Simulation summary

AgScZrSe4 (space group Imma)
functional: r2SCAN+rVV10 and r2SCAN
⟨ħω_LO⟩: 27 meV

rock-salt MgS (space group Fm-3m, No. 225)
functional: r²SCAN
⟨ħω_LO⟩: 50 meV

InTaO4 (space group Pnc2, No. 30)
functional: r²SCAN
⟨ħω_LO⟩: 75 meV

ZnCo2S4 (space group Fd-3m)
functional: r²SCAN
⟨ħω_LO⟩: 26 meV

GaSiTe (space group R-3m, No. 166)
functional: r2SCAN+rVV10 and r2SCAN
⟨ħω_LO⟩: 25 meV

La2Mo3O12 (space group C2/c, No. 15)
functional: r²SCAN
⟨ħω_LO⟩: 52 meV

Be2SeS (space group I-42d)
functional: r²SCAN
⟨ħω_LO⟩: 77 meV

Ba4P3 (space group Pbam, No. 55)
functional: r2SCAN+rVV10 and r2SCAN
⟨ħω_LO⟩: 24 meV